DFT results

* BiTaO4 (space group I41/a): PET-OMAD-S (machine-learned potential) unit-cell volume (Z = 4) 316.4 Å³
* Sb₄SeSTe₄ (space group No. 6): PET-OMat-S+D3(BJ) (machine-learned potential) unit cell volume 295.1 Å³, number of formula units Z 1
* Al$_6$N$_2$P$_2$SbAs (space group #1): HSE12s cell volume (Z = 1) 212.6 Å³, volume per atom 17.72 Å³
* In$_2$CaSb (space group #12): HSE volume of the conventional unit cell 218.4 Å³, number of atoms in the cell 8
* Co$_3$MgSiB (space group #189): r²SCAN unit cell volume (Z = 3) 185.6 Å³
* MnNb (space group #221): r²SCAN conventional cell volume (2 atoms) 28.39 Å³
* Ca$_4$SiTe$_2$ (space group #9): r²SCAN volume of the unit cell 817.3 Å³, number of formula units Z 4
* Sn$_2$InAu (space group #123): PET-OMat-S (machine-learned potential) cell volume (Z = 1) 100.3 Å³